DFT results

We ran DFT-HSE06 on B<sub>i</sub> in a-O-Y (40 at.% Y, balance O) (mean value for the sites sampled) (remark: this method failed its lab check; a learned potential made the glass; the carrier often lies away from the defect) and found that its (3+/2+) defect level above the top of the valence band is 4.15 eV, its (3+/2+) defect level below the bottom of the conduction band is 1.05 eV, its (2+/1+) defect level above the top of the valence band is 3.68 eV and its (2+/1+) defect level below the bottom of the conduction band is 1.51 eV.
When Ti<sub>Nb</sub> in Nb<sub>2</sub>Sr<sub>4</sub>O<sub>9</sub> (space group P6<sub>3</sub>/m) is calculated with DFT-HSE06, the (1+/1-) defect level above the top of the valence band is 1.47 eV and the (1+/1-) defect level below the bottom of the conduction band is 3.95 eV.